Computed values

compound & space group & system & theory & remark & result & measured \\
\hline
zinc-blende ZnSe & F-43m & -1.5% biaxial strain in the (001) plane & DFT (PBE) & - & average electron effective mass 0.09 m0 & unstrained ZnSe (F-43m): electron mass 0.1451 m_e (polaron mass, cyclotron resonance) \\
BeSiN2 & P-4m2 & - & HSE06 hybrid DFT & - & computed direct gap Eg^dir 4.92 eV & - \\
Mg6SbPN2 & R32 & - & r2SCAN meta-GGA & - & magnetic moment 0.00 μ_B/atom & - \\
gamma-TiAl & P4/mmm & - & EAM (force field) & without LO-TO splitting & highest optical phonon frequency at Γ 288 cm^-1 & - \\
antifluorite K2Se & Fm-3m & on the lattice of K2S & WC & - & computed energy gap 2.41 eV & - \\
Ni2TeO6 & P4_2/mnm & - & r2SCAN meta-GGA & - & formation enthalpy -1.05 eV/atom & - \\
IrCuAl2 & P4/mmm & - & DFT (PBEsol) & - & theoretical density 9.800 g/cm³; mean nearest-neighbour (NN) spacing 2.565 Å; a-axis length 2.963 Å; lattice parameter c 5.978 Å; mean Ir-site bond distance (CN = 8) 2.590 Å & - \\
HfS2 & R-3m & - & r2SCAN meta-GGA & - & hole effective mass in the heaviest direction 4.84 m0; valence-band DOS effective mass 1.83 m0; splitting between the top two valence bands at the VBM 0.00 eV; minimum splitting between the top two valence bands near the VBM 0.00 eV & - \\